DFT results

tetragonal Ni6GeSi [P4/mmm, #123] | r²SCAN | unscreened plasma energy of the conduction electrons: 1.96 eV | lowest plasmon energy ħω_pl: 19.38 eV | quasi-static Q_LSPR (−ε_1/ε_2) at 633 nm: 0.48 | solar absorptance of an opaque sample: 33 % | light transmittance τ_v of a 10 nm layer: 18 % | spectral width of the hyperbolic regime: 0.00 eV
trigonal Ba2NiCu3Si2 (barium nickel copper silicide) [P3m1, #156] | r²SCAN | unscreened plasma energy of the conduction electrons: 4.13 eV | unscreened plasma energy (minimum over polarisation directions): 2.16 eV | lowest plasmon energy ħω_pl: 10.99 eV | quasi-static Q_LSPR (−ε_1/ε_2) at 633 nm: 0.43 | solar absorptance of an opaque sample: 45 % | light transmittance τ_v of a 10 nm layer: 45 %
Ti4V2Al3C3 [C2/c] | r²SCAN | unscreened plasma energy of the conduction electrons: 2.62 eV | unscreened plasma energy (minimum over polarisation directions): 2.40 eV | lowest plasmon energy ħω_pl: 17.45 eV | solar absorptance of an opaque sample: 49 % | light transmittance τ_v of a 10 nm layer: 27 % | spectral width of the hyperbolic regime: 0.00 eV
Nb4Mo3Rh [Pmmm] | r²SCAN | unscreened plasma energy of the conduction electrons: 5.01 eV | unscreened plasma energy (minimum over polarisation directions): 4.49 eV | lowest plasmon energy ħω_pl: 11.29 eV | quasi-static Q_LSPR (−ε_1/ε_2) at 633 nm: 0.42 | solar absorptance of an opaque sample: 33 % | light transmittance τ_v of a 10 nm layer: 15 %
cubic Ru-Pt-Ga-Al compound RuPtGaAl [F-43m, #216] | r²SCAN | unscreened plasma energy of the conduction electrons: 4.57 eV | lowest plasmon energy ħω_pl: 19.98 eV | solar absorptance of an opaque sample: 49 % | light transmittance τ_v of a 10 nm layer: 31 % | mean imaginary part of the interband dielectric function from 800 to 2500 nm: 23
tetragonal Ti-Bi compound TiBi4 [P4/mcc, #124] | r2SCAN+rVV10 | unscreened plasma energy of the conduction electrons: 3.85 eV | unscreened plasma energy (minimum over polarisation directions): 3.14 eV | lowest plasmon energy ħω_pl: 15.55 eV | quasi-static Q_LSPR (−ε_1/ε_2) at 633 nm: 0.02 | solar absorptance of an opaque sample: 39 % | light transmittance τ_v of a 10 nm layer: 18 %
Li5Cu4P6 [Immm] | r²SCAN | unscreened plasma energy of the conduction electrons: 4.04 eV | unscreened plasma energy (minimum over polarisation directions): 3.68 eV | lowest plasmon energy ħω_pl: 18.01 eV | solar absorptance of an opaque sample: 60 % | light transmittance τ_v of a 10 nm layer: 63 % | spectral width of the hyperbolic regime: 0.00 eV
monoclinic Sr3Ni2As4 (strontium nickel arsenide) [C2/m, #12] | r²SCAN | unscreened plasma energy of the conduction electrons: 2.00 eV | unscreened plasma energy (minimum over polarisation directions): 1.21 eV | lowest plasmon energy ħω_pl: 13.91 eV | solar absorptance of an opaque sample: 57 % | light transmittance τ_v of a 10 nm layer: 34 % | spectral width of the hyperbolic regime: 0.00 eV